Simulation summary

At the r²SCAN+rVV10 level, SrY$_{5}$Se$_{6}$ (C2/m) shows an energy above the hull (EAH) of 23 meV per atom, an E$_{coh}$ of 5.40 eV/atom, a total density of states (TDOS) at E$_{F}$ of 0.44 per eV per atom, a band value of the electronic specific heat coefficient of 12.4 mJ/(mol K²) and a ρ of 5.69 g/cm^3.
At the r2SCAN level, MgTiIrZn (F-43m) shows an energy above the hull (EAH) of 48 meV per atom, an E$_{coh}$ of 4.25 eV/atom, a total density of states (TDOS) at E$_{F}$ of 0.72 per eV per atom, a band value of the electronic specific heat coefficient of 6.80 mJ/(mol K²), a ρ of 9.07 g/cm^3 and a SOC-corrected formation energy of -0.497 eV/atom.
At the r²SCAN+rVV10 level, KCuTeSe$_{3}$ (P2$_{1}$/m) shows an energy above the hull (EAH) of 46 meV per atom, an E$_{coh}$ of 3.06 eV/atom, a total density of states (TDOS) at E$_{F}$ of 0.15 per eV per atom, a band value of the electronic specific heat coefficient of 2.10 mJ/(mol K²), a ρ of 4.87 g/cm^3 and a SOC-corrected formation energy of -0.443 eV/atom.
At the r2SCAN level, YMnNi$_{4}$ (F-43m) shows an energy above the hull (EAH) of 15 meV per atom, an E$_{coh}$ of 4.64 eV/atom, a total density of states (TDOS) at E$_{F}$ of 0.82 per eV per atom, a band value of the electronic specific heat coefficient of 11.58 mJ/(mol K²) and a ρ of 7.70 g/cm^3.